DFT results

| formula | space group | system | theory | remark | result | measured |
|---|---|---|---|---|---|---|
| Na2Pa2O5Cl2 | I4/mmm | - | r2SCAN meta-GGA | - | energy offset between the first and second valence bands 0.00 eV | - |
| Zr4RhAg | Cmmm | - | r2SCAN meta-GGA | - | reflectance at 450 nm 58 %; reflectance at 550 nm 60 %; reflectance at 633 nm 62 %; reflectance at 650 nm 62 % | - |
| Cu2CdP8 | P2_1/c | temperature: 300, bands: hse06, carriers: holes, doping: 19 | AMSET without the carriers' screening of phonons (r2SCAN's bands fitted to HSE06's, with spin-orbit coupling) | - | μh (AMSET, 300 K) 56 cm²/Vs; AMSET hole mobility along the second-best axis at 300 K 61 cm²/Vs; fraction of hole scattering due to polar phonons in the pure crystal at 300 K 96 %; intrinsic hole–polar-phonon scattering rate at 300 K 52.8 per ps; μp from AMSET at 300 K and 10¹⁹ holes/cm³ 44 cm²/Vs; AMSET-predicted p-type electrical conductivity at a carrier density of 10¹⁹ cm⁻³ and T = 300 K 71 S/cm | - |
| Mn3InGaAs4 | P2_1/m | - | r2SCAN+rVV10 | - | ρ 6.17 g/cm^3; energy relative to competing phases 85 meV atom⁻¹; atomization energy per atom 3.47 eV per atom; density of states at the Fermi level 0.38 per eV per atom | - |
| C16H14Cl3N3O | P-1 | - | r2SCAN+rVV10 | - | volume 10 Å³/atom | - |
| CaAuP | P63/mmc | - | Meep, on r2SCAN | - | wire-grid polarizer extinction ratio at 248 nm 29.4 dB; transmittance of the wire-grid polariser at a wavelength of 248 nm 44 % | - |
| AlBN2 | Pc | (010) facet, 16.9 Å film | GGA-PBEsol | - | calculated Eg^dir 3.221 eV | - |
| NaDyS2 | R-3m | electrons | r2SCAN + spin-orbit coupling | - | Seebeck coefficient S at T = 900 K and doping concentration 1e+18 cm⁻³ -680 μV/K; Seebeck coefficient S at T = 900 K and doping concentration 1e+19 cm⁻³ -482 μV/K; Seebeck coefficient S at T = 900 K and doping concentration 1e+20 cm⁻³ -287 μV/K; Seebeck coefficient S at T = 900 K and doping concentration 1e+21 cm⁻³ -119 μV/K | - |
| SnSe | R3m | - | r2SCAN+rVV10 | - | me* in the ab plane 0.10 mₑ; electron effective mass along the c axis 0.085 mₑ | - |
| Sr2Ir2Zn | Immm | - | r2SCAN meta-GGA | - | orbital-resolved DOS at EF for Sr 4d (eV⁻¹ per Sr atom) 0.23; orbital-resolved DOS at EF for Ir 5d (eV⁻¹ per Ir atom) 0.58; orbital-resolved DOS at EF for Zn 3d (eV⁻¹ per Zn atom) 0.015 | - |
| OsTe2 | Pnnm | - | r2SCAN meta-GGA | - | modulus of rigidity 85 GPa; tensile modulus 210 GPa | - |
| La2Y4Sn3O2 | I4/mmm | neutral Y-on-Sn antisite defect (8-fold site), 33-atom cell, from the pure elements | HSE06 hybrid DFT | doubtful: it includes the strain energy of another functional's geometry | energy of formation 6.5 eV | - |
| orthorhombic BeAl2O4(100)/hexagonal BeO(10-10) | - | - | r2SCAN+rVV10 | - | work of separation per unit area 3.17 J/m²; minimum distance across the interface d_min 1.64 Å; interface dipole (ID) -0.0355 eV | - |
| Li2CeSe3 | C2/m | - | r2SCAN meta-GGA | - | average Bader volume per Li atom 4.1 Å³; average Bader volume per Ce atom 19.1 Å³; average Bader volume per Se atom 37.1 Å³ | - |
| CaFe2Si2 | I4/mmm | - | r2SCAN meta-GGA | - | orbital-resolved DOS at EF for Ca 3d (eV⁻¹ per Ca atom) 0.17; orbital-resolved DOS at EF for Fe 3d (eV⁻¹ per Fe atom) 0.59; orbital-resolved DOS at EF for Si 3p (eV⁻¹ per Si atom) 0.15 | - |
| InGaAs2 | Pna2_1 | - | HSE06 hybrid DFT | - | calculated energy gap 0.9 eV | Ga0.5In0.5As (alloy, F-43m): band gap 0.81 eV |